At the Tersoff (force field) level, Si3Ge7 (space group I-4m2) shows a unit cell volume of 435.8 Å³, a number of atoms in the cell of 20 and a volume per atom of 21.79 Å³.
At the PBE level, ZrSi2Ge3 (space group I-4m2) shows a unit cell volume of 292.4 Å³ and a number of atoms in the cell of 12.
According to rVV10, GaInS3 (space group Cmc21) has a unit cell volume (20 atoms) of 462.3 Å³.
According to rVV10, A15 PbNb3 has a unit cell volume of 158.6 Å³, a number of atoms in the cell of 8 and a volume per atom of 19.82 Å³.
At the r2SCAN level, Zr6C5 (space group C2/m) (remark: doubtful) shows a unit cell volume (Z = 2) of 315.8 Å³ and a volume per atom of 14.35 Å³.
At the PBE level, high-temperature BaGeO3 shows a unit cell volume (20 atoms) of 353.0 Å³.
According to r²SCAN+U+rVV10, CaCrF5 (space group C2/c) has a unit cell volume (28 atoms) of 391.2 Å³.
At the r²SCAN+rVV10 level, wurtzite HgSe (space group P63mc) shows a unit cell volume of 116.1 Å³, a number of formula units Z of 2 and a volume per atom of 29.03 Å³.
According to PBEsol, SrBaNa2Sb2 (space group P-4m2) has a unit cell volume of 227.5 Å³ and a number of atoms in the cell of 6.
At the PET-OMat-S (machine-learned potential) level, Ag2LiSbS4 (space group I-4) shows a unit cell volume (Z = 2) of 381.3 Å³.
At the MACE-MPA-0 (machine-learned potential) level, CsTlMg2Sb2 (space group P-3m1) shows a unit cell volume (6 atoms) of 208.6 Å³.
According to LDA, HfSi2 (space group Immm) has a unit cell volume (6 atoms) of 92.66 Å³.
According to PBEsol, Al2YSc3N6 (space group P-3m1) has a unit cell volume of 128.8 Å³ and a number of formula units Z of 1.
According to r²SCAN+rVV10, InCs5Te4 (space group P-42m) has a unit cell volume (Z = 1) of 675.6 Å³.
At the MACE-MPA-0 (machine-learned potential) level, PtPdSc2Sb2 (space group P-4m2) shows a unit cell volume (Z = 1) of 129.4 Å³.
According to r²SCAN+rVV10, Sb2S3 (space group R-3m) has a unit cell volume (hexagonal axes) of 364.6 Å³, a number of atoms in the cell of 15 and a volume per atom of 24.31 Å³.